DFT results

Calculations on Ca3Mg4 in I4/mmm with DFT-r2SCAN yield a volume of the conventional unit cell of 423.1 Å³ and a number of formula units Z of 2.

Calculations on tetragonal SrAl4 in I4/mmm with PW91 yield a volume of the conventional unit cell of 225.4 Å³, a number of atoms in the cell of 10 and a volume per atom of 22.54 Å³.

With DFT-PBE, we obtain for Te5Se in P2 a volume of the conventional unit cell (6 atoms) of 203.7 Å³.

Calculations on CaMg8Ga4 in I4/mmm with DFT-r2SCAN yield a volume of the conventional unit cell (26 atoms) of 543.4 Å³.

With SevenNet-0 (machine-learned potential), we obtain for orthorhombic MgTiPd4 in Cmmm (remark: doubtful: it relaxed to a cell whose proportions differ from the given one's by over 8%) a volume of the conventional unit cell (12 atoms) of 188.5 Å³.

Calculations on La3IrCu5 in P-6m2 with DFT-r2SCAN yield a volume of the conventional unit cell of 187.9 Å³, a number of formula units Z of 1 and a volume per atom of 20.88 Å³.

Calculations on tetragonal FePd6Ir in P4/mmm with MACE-MPA-0 (machine-learned potential) yield a volume of the conventional unit cell (8 atoms) of 118.9 Å³ and a volume per atom of 14.86 Å³.

With DFT-r2SCAN, we obtain for hexagonal BaO in P63/mmc a volume of the conventional unit cell (4 atoms) of 99.48 Å³ and a volume per atom of 24.87 Å³.

With SG4, we obtain for tetragonal TaIr2Cu in P4/mmm a volume of the conventional unit cell of 56.81 Å³ and a number of atoms in the cell of 4.

With CHGNet 0.3.0+D3(BJ) (machine-learned potential), we obtain for monoclinic LiVF6 in C2/m a volume of the conventional unit cell (16 atoms) of 204.4 Å³.

Calculations on Sc3InO in Pm-3m with DFT-r2SCAN yield a volume of the conventional unit cell of 87.16 Å³ and a number of formula units Z of 1.

With DFT-HSE06, we obtain for monoclinic Co3Ge4 in C2/m a volume of the conventional unit cell of 190.7 Å³ and a number of atoms in the cell of 14.

With DFT-r2SCAN, we obtain for orthorhombic TaNb8O in Immm a volume of the conventional unit cell of 337.8 Å³ and a number of atoms in the cell of 20.

Calculations on orthorhombic TiMo2 in Fmmm with PET-OMat-S (machine-learned potential) yield a volume of the conventional unit cell of 191.0 Å³, a number of atoms in the cell of 12 and a volume per atom of 15.91 Å³.

Calculations on CdNiC2O6 in R-3 with r2SCAN+rVV10 yield a volume of the conventional unit cell (hexagonal axes, 30 atoms) of 300.0 Å³.

Calculations on orthorhombic HfMnB4 in Pbam with DFT-r2SCAN yield a volume of the conventional unit cell (24 atoms) of 210.0 Å³.